First-principles data

[AM05+U] BeCd3SeTe3 (space group Amm2): unit cell volume (Z = 2) = 475.8 Å³, volume per atom = 29.74 Å³
[PBEsol] MgLa2Y (space group P4mm): unit-cell volume = 122.8 Å³, number of atoms in the cell = 4
[PBEsol] Hg2STe (space group Fdd2): unit cell volume = 951.8 Å³, number of atoms in the cell = 32
[r²SCAN] α-quartz-type beryllium difluoride: volume of the conventional unit cell (9 atoms) = 97.03 Å³